Computed values

Crystal & Space group & Functional & Real dielectric function ε$_1$(633 nm) & ε″(633 nm) \\
\hline
Ti4C2BiAs & P-6m2 & r²SCAN & -0.09 & 18 \\
Pd2Ge & P4/nmm & r²SCAN & -8.7 & 21 \\
Y3Pt7Ge2 & Cmmm & r²SCAN & -0.43 & 20 \\
CaIn$_9$Sc$_2$ & No. 123 & r²SCAN & -20 & 25 \\
Au$_4$GaMg & No. 65 & r²SCAN & -14 & 13 \\
Co$_3$FeY$_2$ & No. 194 & r²SCAN & -4.0 & 23 \\
Hf2ZnN & P63/mmc & r²SCAN & 1.5 & 21 \\
DyRh3B2 & P6/mmm & r²SCAN & -2.7 & 16 \\
Pd$_2$PtSr$_4$ & No. 166 & r²SCAN & 1.7 & 15 \\
FeRuS$_2$ & No. 115 & r²SCAN+rVV10 & 4.5 & 17 \\
Al$_2$Au$_3$Cu$_3$ & No. 47 & r²SCAN & -7.4 & 8.9 \\
CaO$_6$Ra$_2$Ru & No. 225 & r²SCAN & 6.8 & 3.6 \\